First-principles data

PBEsol gives hexagonal RhCo (P-6m2) a unit cell volume (Z = 1) of 24.67 Å³ and a volume per atom of 12.33 Å³. r2SCAN predicts that tetragonal TlCu4Se3 (P4/mmm) has a unit cell volume (Z = 1) of 155.3 Å³ and a volume per atom of 19.41 Å³. PBEsol predicts that cubic Mn3AlC (Pm-3m) has a unit cell volume of 53.05 Å³, a number of atoms in the cell of 5 and a volume per atom of 10.61 Å³. r2SCANh gives orthorhombic CaHgTi2O6 (Cmcm) a unit cell volume of 445.6 Å³, a number of formula units Z of 4 and a volume per atom of 11.14 Å³. r2SCAN gives TiOsGe (Ima2) a unit cell volume (Z = 12) of 538.6 Å³. MACE-MPA-0 (machine-learned potential) gives orthorhombic Ga2BP2Sb (F222) (remark: doubtful: it relaxed to a cell whose proportions differ from the given one's by over 8%) a unit cell volume (Z = 4) of 463.9 Å³ and a volume per atom of 19.33 Å³. PET-MAD-S 1.6 (machine-learned potential) predicts that trigonal SrMgZn2Ge2 (P-3m1) has a unit cell volume (6 atoms) of 124.3 Å³. PBE predicts that rhombohedral Cd2WGeO6 (R3) has a unit cell volume (hexagonal axes, Z = 3) of 400.9 Å³. r2SCAN-L predicts that CsCl-type NiGa has a unit cell volume (Z = 1) of 24.32 Å³. PBEsol gives rhombohedral cesium triiodogermanate (R3m) a unit cell volume (hexagonal axes) of 599.9 Å³ and a number of formula units Z of 3. PET-OMat-S (machine-learned potential) predicts that monoclinic HgMg2Zn2SeTe4 (Cm) has a unit cell volume of 1263 Å³, a number of formula units Z of 4 and a volume per atom of 31.57 Å³. PBEsol gives Co2Pt3NiCu2 (P-1) a unit cell volume (Z = 1) of 100.8 Å³. MS-PBEl gives tetragonal Zr4AuCu (I422) a unit cell volume of 240.2 Å³ and a number of atoms in the cell of 12. PET-OMat-S+D3(BJ) (machine-learned potential) predicts that orthorhombic CSe (Pnma) (remark: doubtful: it relaxed to a cell whose proportions differ from the given one's by over 8%) has a unit cell volume of 200.0 Å³ and a number of atoms in the cell of 8. r2SCAN predicts that rhombohedral CuSc3O6 (R3) has a unit cell volume (hexagonal axes, 30 atoms) of 334.2 Å³. r2SCAN+rVV10 gives monoclinic Rb6At2Cl3 (C2/m) a unit cell volume (Z = 2) of 1009 Å³. r2SCAN gives tetragonal TiFeCo2 (P4/mmm) a unit cell volume of 49.60 Å³ and a number of atoms in the cell of 4. PBEsol gives rhombohedral AlGa3P2As2 (R3m) a unit cell volume (hexagonal axes) of 514.6 Å³ and a number of formula units Z of 3. PBEsol predicts that CuAu-I ordered InGaAs2 has a unit cell volume of 101.6 Å³ and a number of formula units Z of 1. r2SCAN+rVV10 gives triclinic SiSbTe3 (P1) a unit cell volume of 447.4 Å³ and a number of atoms in the cell of 15. PBEsol gives LaCmCl6 (P-6) a unit cell volume (8 atoms) of 198.7 Å³. r2SCAN predicts that orthorhombic AgNa2AsS4 (Pmn2_1) has a unit cell volume (Z = 2) of 397.0 Å³ and a volume per atom of 24.81 Å³. SCAN+rVV10 predicts that orthorhombic ordered Si0.5Ge0.125Sn0.375 (Pmm2) has a unit cell volume (8 atoms) of 200.6 Å³. r2SCAN+U predicts that tetragonal KMoO(PO4)Cl (P4/nmm) has a unit cell volume (18 atoms) of 306.7 Å³. r2SCAN+rVV10 predicts that tetragonal Mn2CdSn (I4/mmm) has a unit cell volume (Z = 2) of 142.2 Å³ and a volume per atom of 17.77 Å³. PBE gives monoclinic HgAl5 (P2/m) a unit cell volume (6 atoms) of 107.9 Å³. r2SCAN+rVV10 predicts that ZrCl4 (Pca21) has a unit cell volume (20 atoms) of 542.4 Å³ and a volume per atom of 27.12 Å³. r2SCAN gives rhombohedral Ba3Pd7Ga2 (R-3m) a unit cell volume (hexagonal axes, 36 atoms) of 743.4 Å³. MACE-MPA-0+D3(BJ) (machine-learned potential) gives orthorhombic Al6Sb4AsP (C222) a unit cell volume of 625.5 Å³ and a number of formula units Z of 2. MACE-MPA-0 (machine-learned potential) gives Ba6VSiO10 (I-42m) a unit cell volume of 651.2 Å³ and a number of formula units Z of 2. PBEsol gives trigonal Cu2ZrP2 (P-3m1) a unit cell volume (Z = 1) of 75.03 Å³. SevenNet-0+D3(BJ) (machine-learned potential) predicts that orthorhombic LaSc3O6 (Imm2) has a unit cell volume of 250.2 Å³ and a number of atoms in the cell of 20.